- YZrIrO6 (space group P-31c): DFT-r2SCAN cohesive energy per atom with spin-orbit coupling (SOC) 6.26 eV atom⁻¹
- OsBeSi (space group I4mm): DFT-r2SCAN cohesive energy per atom with spin-orbit coupling (SOC) 5.90 eV atom⁻¹
- MgNbFeIr (space group F-43m): DFT-r2SCAN cohesive energy per atom with spin-orbit coupling (SOC) 5.01 eV atom⁻¹
- Mg2HfZrN4 (space group P2/m): DFT-r2SCAN cohesive energy per atom with spin-orbit coupling (SOC) 5.90 eV atom⁻¹